When tetragonal Sc4MoN4 (P4/nmm) is calculated with DFT (r2SCAN), the cell volume is 854.6 Å³ and the number of formula units Z is 8.
When rhombohedral InNbO3 (R-3) is calculated with hybrid DFT (HSE06), the cell volume (hexagonal axes) is 571.2 Å³ and the number of atoms in the cell is 30.
We ran DFT (r2SCAN) on monoclinic LiSrGaN2 (C2/m) and found that its cell volume (60 atoms) is 777.6 Å³.
We ran vdW-DF-cx on trigonal K2ThI6 (P-31m) and found that its cell volume (9 atoms) is 437.3 Å³.
We ran DFT (r2SCAN) on hexagonal NaGaSiO4 (P6_3) and found that its cell volume (Z = 6) is 543.1 Å³.
We ran PET-OMat-S+D3(BJ) (machine-learned potential) on Na2AgRhCl6 (R3) (remark: doubtful: it relaxed to a cell whose proportions differ from the given one's by over 8%) and found that its cell volume (hexagonal axes, Z = 3) is 701.9 Å³.
We ran DFT (r2SCAN) on tetragonal AgInS2 (P-4m2) and found that its cell volume (Z = 1) is 98.22 Å³ and its volume per atom is 24.56 Å³.
We ran PET-OMAD-S (machine-learned potential) on SrSn2Br5Cl (Cm) and found that its cell volume is 584.1 Å³ and its number of formula units Z is 2.
We ran HSE12s on tetragonal SrHfPt (P4/nmm) and found that its cell volume (6 atoms) is 165.2 Å³.
When trigonal CdZn2O3 (P3m1) is calculated with DFT (r2SCAN), the cell volume (6 atoms) is 79.57 Å³.
We ran TPSS on trigonal ordered Sn0.75Si0.25 (P3m1) (remark: doubtful) and found that its cell volume is 127.0 Å³, its number of atoms in the cell is 4 and its volume per atom is 31.75 Å³.
We ran vdW-DF-cx on BN (P-6m2) and found that its cell volume (4 atoms) is 34.22 Å³.
When monoclinic CuAu5Se3 (C2/m) is calculated with r2SCAN+rVV10, the cell volume (Z = 16) is 3054 Å³.
We ran MS2 on spinel Ge3N4 and found that its cell volume is 558.7 Å³ and its number of atoms in the cell is 56.
We ran DFT (LDA) on scheelite-type BaMoO4 (I41/a) and found that its cell volume is 376.7 Å³ and its number of atoms in the cell is 24.
We ran r2SCAN+U on monoclinic Ni5Al2O8 (C2/m) and found that its cell volume (Z = 2) is 279.3 Å³.
When Y4Ru3Rh (Pmmm) is calculated with DFT (r2SCAN), the cell volume is 156.8 Å³ and the number of atoms in the cell is 8.
When tetragonal Zr2FeAu (P4/mmm) is calculated with DFT (r2SCAN), the cell volume is 73.56 Å³, the number of atoms in the cell is 4 and the volume per atom is 18.39 Å³.
We ran r2SCAN+U on triclinic Li5Ni3Sn2O10 (P1) and found that its cell volume (20 atoms) is 188.4 Å³.
When tetragonal CaRhFeP2 (I-4m2) is calculated with DFT (LDA), the cell volume (Z = 2) is 142.9 Å³.
We ran hybrid DFT (HSE06) on monoclinic InBiO4 (P2/c) and found that its cell volume is 155.3 Å³ and its number of atoms in the cell is 12.
We ran r2SCAN+U on monoclinic Ni3HfO5 (P2_1/c) and found that its cell volume (Z = 8) is 763.9 Å³.
We ran hybrid DFT (HSE06) on orthorhombic Hf3Ni6Zn2Ga (Immm) and found that its cell volume (Z = 2) is 330.5 Å³.
We ran DFT (r2SCAN) on rhombohedral La2VAl3 (R-3m) and found that its cell volume (hexagonal axes) is 405.5 Å³ and its number of atoms in the cell is 18.
We ran DFT (r2SCAN) on rhombohedral LiScZr4Pt4Sn5 (R3m) and found that its cell volume (hexagonal axes) is 968.0 Å³ and its number of atoms in the cell is 45.
We ran SevenNet-l3i5 (machine-learned potential) on rhombohedral Ti2Cr2C3N (R-3m) and found that its cell volume (hexagonal axes) is 219.8 Å³ and its number of formula units Z is 3.
We ran PBE+D3(BJ) on InB5N4P2 (P3m1) and found that its cell volume is 136.9 Å³, its number of formula units Z is 1 and its volume per atom is 11.40 Å³.
When MgNi2Sb (Fm-3m) is calculated with DFT-PBEsol, the cell volume is 226.2 Å³ and the number of formula units Z is 4.
When CdUO2(TeO3)2 (C2/m) is calculated with r2SCAN+rVV10, the cell volume (Z = 2) is 367.2 Å³ and the volume per atom is 15.30 Å³.
When rhombohedral ordered GaAl0.25In0.75O3 (R3) is calculated with DFT-PBE, the cell volume (hexagonal axes) is 659.5 Å³, the number of atoms in the cell is 60 and the volume per atom is 10.99 Å³.
We ran DFT-PBE on gamma-TiFeH2 (Cmmm) and found that its cell volume is 119.6 Å³ and its number of formula units Z is 4.
We ran DFT-PBEsol on tetragonal ordered CuIn0.5Ga0.5Se2 (I-4) and found that its cell volume (16 atoms) is 365.1 Å³.